1. In5SnSb3Te [P1], interstitial O: the study of a defect (r2SCAN+rVV10, against HSE06's band edges) defect formation energy for a midgap Fermi level, minimized over the allowed atomic chemical potentials 1.73 eV, formation energy of the interstitial with the Fermi level at midgap, referenced to the pure element -1.45 eV
2. Zr$_2$CoZn$_3$ [R-3m]: r2SCAN density of states at the Fermi energy 0.44 per eV per atom
3. UPdSi [Pnma]: r2SCAN U-6d N(E$_F$) per eV per U atom 0.34, U-5f N(E$_F$) per eV per U atom 1.39, Pd-4d N(E$_F$) per eV per Pd atom 0.17, Si-3p N(E$_F$) per eV per Si atom 0.26
4. CsAuSn$_{14}$Te$_{14}$ [I4/m]: r2SCAN+rVV10 ΔE$_f$ -0.3 eV/atom
5. Sc$_4$Zr$_3$O$_{12}$ [P1]: r2SCAN (remark: signs depend on the cell's orientation) r$_{41}$ -0.05 pm/V, r$_{21}$ -0.04 pm/V, r$_{52}$ -0.04 pm/V, r$_{31}$ 0.02 pm/V, r$_{51}$ 0.01 pm/V, r$_{42}$ 0.01 pm/V
6. orthorhombic Cu$_2$CdGeS$_4$: PBEsol ΔE$_f$ -0.4 eV/atom
7. Rb$_2$PtI$_6$ [Fm-3m], electrons as charge carriers: HSE06+SOC S (600 K, doping 1e+18 cm⁻³) -540 μV/K, S (600 K, doping 1e+19 cm⁻³) -343 μV/K, S (600 K, doping 1e+20 cm⁻³) -161 μV/K, S (600 K, doping 1e+21 cm⁻³) -42 μV/K
8. C$_7$H$_9$NO [Pc]: r2SCAN+rVV10 second-order elastic constant C$_{11}$ 18.9 GPa, second-order elastic constant C$_{12}$ 9.0 GPa, second-order elastic constant C$_{13}$ 12.8 GPa, second-order elastic constant C$_{22}$ 11.5 GPa, second-order elastic constant C$_{23}$ 6.8 GPa, second-order elastic constant C$_{33}$ 48.5 GPa
9. BaSrAuGe$_2$Si [Fmmm]: r2SCAN C$_{abs}$/V of a small sphere in water (400–700 nm) 12 μm²/μm³, C$_{abs}$/V of a small sphere in water (700–1350 nm) 6.2 μm²/μm³
10. Ba2Cd2As3 [C2/m], electrons: r2SCAN+SOC (remark: The undoped crystal's own electrons and holes change the coefficient by 10 μV/K or more up to 10¹⁹ per cm³ at 600 K and up to 10¹⁹ at 900 K, and the second set's often at heavier doping and lower temperature too. Those values hang on the gap, and on giving electrons and holes the same relaxation time. r2SCAN usually makes a gap too narrow. HSE06 gives these bands a gap of 0.65 eV) S (300 K, doping 1e+18 cm⁻³) -394 μV/K, S (300 K, doping 1e+19 cm⁻³) -215 μV/K, S (300 K, doping 1e+20 cm⁻³) -79 μV/K, S (300 K, doping 1e+21 cm⁻³) -3 μV/K
11. Cu$_3$PS$_2$Se$_2$ [Pmn2$_1$], Te$_{Se}$ center (site 1 of 2), 1 in 8: PBEsol substitution energy E$_{sub}$ 0.6 eV
12. YRh$_2$Sn [I4/mmm], +1.5% shear strain between [110] and [001]: PET-OMAD-S (machine-learned potential) lowest optical-branch frequency at the BZ center (negative for an imaginary mode) 118.5 cm^-1